Calculated properties

compound  space group  functional  result
Bi<sub>2</sub>AsN  P4/mmm  optB88-vdW  unit-cell volume (Z = 1) 90.81 Å³
Zn<sub>2</sub>Ga<sub>2</sub>O<sub>5</sub>  R3m  r²SCAN  unit cell volume (hexagonal axes, 27 atoms) 293.9 Å³; volume per atom 10.88 Å³
Rh<sub>2</sub>AlGe<sub>2</sub>  P-3m1  r²SCAN  volume of the unit cell 77.75 Å³; number of formula units Z 1
Nb6CuAg3  Amm2  r2SCAN+D3(BJ)-ATM  unit-cell volume 340.4 Å³; number of formula units Z 2
BaSrZr2O6  P4/mmm  LDA  unit cell volume (10 atoms) 140.9 Å³
La<sub>2</sub>Al<sub>4</sub>SnSi<sub>3</sub>  Amm2  HSE12s+SOC  volume of the unit cell 412.3 Å³; number of formula units Z 2; volume per atom 20.61 Å³
MgNi<sub>2</sub>H<sub>6</sub>  P6/mmm  r²SCAN  cell volume V (Z = 1) 64.08 Å³
Mg<sub>2</sub>Hg<sub>3</sub>Zn<sub>2</sub>S<sub>7</sub>  R3m  r²SCAN  cell volume (hexagonal axes, Z = 3) 972.0 Å³
AlIr<sub>2</sub>O<sub>6</sub>  Pbcn  r²SCAN  unit-cell volume (36 atoms) 357.5 Å³
CaAl2Te4  I422  PBEsol  cell volume V 424.3 Å³; number of formula units Z 2; volume per atom 30.31 Å³
MnIrCoGe  F-43m  r²SCAN  unit-cell volume (Z = 4) 207.9 Å³
Sc2TiN2  R-3m  r²SCAN  unit cell volume (hexagonal axes) 197.4 Å³; number of formula units Z 3